Computed values

| compound | symmetry | case | functional | remark | result | observed |
|---|---|---|---|---|---|---|
| LaV(PO4)2 | C2, No. 5 | - | r2SCAN+U | - | F_vib(50 K) 89 meV/atom; F_vib(100 K) 88 meV/atom; F_vib(200 K) 80 meV/atom; F_vib(298 K) 65 meV/atom; F_vib(600 K) -10 meV/atom; F_vib(1000 K) -162 meV/atom | - |
| wurtzite zinc oxide | - | pair made of a substitutional F impurity at the O site and a substitutional Cu impurity at the Zn site | r²SCAN | - | pair binding energy ((Cu_{Zn}-F_{O})⁺ from Cu_{Zn}⁰ + F_{O}⁺, positive = bound) 0.39 eV | - |
| Sb2Se2S | R-3m, No. 166 | - | r2SCAN+SOC | The undoped crystal's own electrons and holes change the coefficient by 10 μV/K or more up to 10¹⁸ per cm³ at 300 K, up to 10¹⁹ at 600 K and up to 10²⁰ at 900 K, and the second set's often at heavier doping and lower temperature too. Those values hang on the gap, and on giving electrons and holes the same relaxation time. r2SCAN usually makes a gap too narrow. HSE06 gives these bands a gap of 0.18 eV | undoped Seebeck coefficient α at 300 K (scattering rate ∝ DOS) -39 μV/K; undoped Seebeck coefficient α at 600 K (scattering rate ∝ DOS) -38 μV/K; undoped Seebeck coefficient α at 900 K (scattering rate ∝ DOS) -39 μV/K | - |
| Ti2RuZn | P4/mmm, No. 123 | -2% strain applied along the [001] axis | PET-OMAD-S (machine-learned potential) | without LO-TO splitting | highest Γ-point phonon frequency 295 1/cm | - |
| Sc2SiTe | R-3m | - | HSE | - | lowest optical-branch frequency at the BZ center (negative for an imaginary mode) 132.7 1/cm | - |
| amorphous Ge29Sb7Te64 | - | - | r2SCAN+rVV10 | a learned potential made the glass; its conductivities tend to be high | 300 K min. thermal conductivity (Cahill-Pohl) 0.25 W/m-K; Cahill–Pohl κ_min in the high-temperature limit 0.25 W/m-K; longitudinal sound speed cL 2.27 km/s; vT 1.22 km/s | - |
| Cu3Ag | Cmmm, No. 65 | - | r²SCAN | - | product of resistivity and electron mean free path along the least favourable axis 8.52 ×10⁻¹⁶ Ω m² | - |
| CaBeB2O5 | P2_1/c, No. 14 | conduction electrons | r2SCAN+SOC | - | thermopower S with 1e+18 carriers/cm³ at 900 K -658 μV/K; thermopower S with 1e+19 carriers/cm³ at 900 K -460 μV/K; thermopower S with 1e+20 carriers/cm³ at 900 K -270 μV/K; thermopower S with 1e+21 carriers/cm³ at 900 K -123 μV/K | - |
| Rb2Ge2SbBi | Cm, No. 8 | - | r²SCAN | - | maximum phonon frequency at Γ (simulation cell) 211.3 1/cm | - |
| C12H10N2S2Sn | P-1, No. 2 | - | r2SCAN+rVV10 | - | energy above hull (E_hull) 313 meV/atom; atomization energy per atom 4.91 eV/atom; volumetric mass density 1.98 g/cm^3; formation energy with SOC 0.097 eV/atom | - |
| MgHgSn2As4 | I-4 | Mg on Sn's site, site 2d at 0 0.5 0.75, in the growth that favours it most | r2SCAN+rVV10 with HSE06 band edges | further charges may be stable | midgap formation energy 1.80 eV | - |
| rock-salt lithium fluoride | - | - | r²SCAN | - | G 58 GPa; E 139 GPa | shear modulus = 45.8 GPa (300 K, sqrt(C44(C11-C12)/2) from single-crystal constants), Young's modulus = 116 GPa (cubic, 293 K, polycrystal average from single-crystal data) |
| Zn2Mo3O8 | P6_3mc, No. 186 | - | r²SCAN | - | thermal expansion contribution to the band gap temperature coefficient at 300 K 0.00 meV/K; zero-point lattice expansion (ZPLE) contribution to the band gap ZPR -1 meV; lattice-expansion term of the band-gap renormalisation at 300 K 0.00 meV | - |
| RhPdBi2 | P-3m1, No. 164 | - | r²SCAN | - | average Rh Bader charge -0.50 e; average Pd Bader charge -0.39 e; average Bi Bader charge 0.44 e | - |
| YNiPtGa | P6_3mc, No. 186 | - | r²SCAN | - | fraction of daylight transmitted by a 10-nm-thick film 34 %; bandwidth of hyperbolic dispersion 0.00 eV; average interband contribution to Im(ε) in the 800–2500 nm range 33 | - |
| HgPb3S3Se | Pmmm | - | r²SCAN | - | E_form -0.5 eV/atom | - |
| CuAu-type copper indium telluride | - | conduction electrons | HSE06+SOC | - | largest ratio of power factor to scattering time at 900 K with a thermopower of at least 100 μV/K in magnitude 24 ×10¹⁰ W/(m K² s) | - |
| TlCuSe | P4/nmm | - | r2SCAN+rVV10 | - | F_vib(50 K) 12 meV/atom; F_vib(100 K) 1 meV/atom; F_vib(200 K) -37 meV/atom; F_vib(298 K) -86 meV/atom; F_vib(600 K) -283 meV/atom; F_vib(1000 K) -604 meV/atom | - |
| Y4AlTeSe2 | P2/m, No. 10 | - | r2SCAN+rVV10 | - | real part of the relative permittivity at 633 nm 0.18; imaginary part of the dielectric constant at a wavelength of 633 nm 9.3 | - |
| Cd5Hg2S6Se | Imm2 | +1% uniaxial strain along [100] | HSE | - | calculated band gap 1.2 eV | - |
| Ba2ZnSbN | P2_1/m, No. 11 | 300 K | r2SCAN+rVV10 | - | κL 2.3 W/m-K; lattice thermal conductivity κ_pure of isotopically pure material 2.3 W/m-K; lattice thermal conductivity at a crystallite size of 100 nm 1.7 W/m-K; lattice thermal diffusivity αL 1.7 mm²/s; CV per unit volume 1.37 MJ/(m³ K); Cv-weighted anharmonic phonon linewidth as % of frequency 2.4 | - |
| titanium nitride (100)/copper gallium oxide (01-12) Schottky contact | - | - | r2SCAN+rVV10 with HSE06 band edges | this method failed a lab check: a barrier's change between two metals on one substrate | n-type Schottky barrier 0.293 eV; p-type Schottky barrier 2.15 eV | - |
| PdAuZnGa | F-43m, No. 216 | - | r²SCAN | - | average Bader volume per Pd atom 17.1 Å³; average Bader volume per Au atom 19.7 Å³; average Bader volume per Zn atom 11.2 Å³; average Bader volume per Ga atom 12.3 Å³ | - |
| K4Au7Ge2 | R-3m, No. 166 | - | r²SCAN | - | average interband contribution to Im(ε) in the 800–2500 nm range 14 | - |
| topaz-type Al2GeO4F2 | - | hole carriers | HSE06+SOC | - | thermopower S with 1e+18 carriers/cm³ at 900 K 760 μV/K; thermopower S with 1e+19 carriers/cm³ at 900 K 562 μV/K; thermopower S with 1e+20 carriers/cm³ at 900 K 364 μV/K; thermopower S with 1e+21 carriers/cm³ at 900 K 175 μV/K | - |
| Ba3Tm4O9 | R32, No. 155 | - | r²SCAN | - | centroid of the Ba-projected phonon DOS 92 1/cm; centroid of the Tm-projected phonon DOS 150 1/cm; centroid of the O-projected phonon DOS 356 1/cm | - |
| La2Cu4AuSn3 | P-4m2 | - | r²SCAN | - | electric field gradient Vzz at La 2.74 ×10²¹ V/m²; (Vxx − Vyy)/Vzz at the La site 0.62; absolute value of the nuclear quadrupole coupling constant of lanthanum 13.7 MHz; frequency of the uppermost La NQR line 2.81 MHz | - |
| rhombohedral Bi | R-3m | - | r2SCAN+rVV10 | - | calculated band gap 0.0 eV | smallest direct gap = 0.01 eV (semimetal, gap at L point, approximate) |
| NaV5Se8 | Cm | - | r²SCAN | - | density-of-states mass of conduction electrons 1.7 mₑ; Nc at 300 K 5.7e+19 cm⁻³; energy of the next same-spin conduction band above the lowest conduction band 0.11 eV; energy separation to the opposite-spin conduction band minimum 0.47 eV; valence-band hole effective mass 5.5 mₑ; valence band DOS mass 4.0 mₑ | - |
| Pd6In2As | P-62m, No. 189 | - | r²SCAN | - | reflectance at a wavelength of 450 nm 52 %; reflectance at a wavelength of 550 nm 62 %; reflectance at a wavelength of 633 nm 61 %; reflectance at a wavelength of 650 nm 60 % | - |
| Y6CrSi2S14 | P1, No. 1 | - | r²SCAN | - | electric field gradient Vzz at Cr -6.16 ×10²¹ V/m²; (Vxx − Vyy)/Vzz at the Cr site 0.16; absolute value of the nuclear quadrupole coupling constant of chromium 22.3 MHz; frequency of the uppermost Cr NQR line 11.2 MHz | - |
| TiIrPdCu | F-43m | - | r²SCAN | - | unscreened Drude plasma energy 3.35 eV; first (lowest) plasmon energy 12.83 eV; solar energy absorption of an opaque layer 39 %; fraction of daylight transmitted by a 10-nm-thick film 20 %; average interband contribution to Im(ε) in the 800–2500 nm range 55 | - |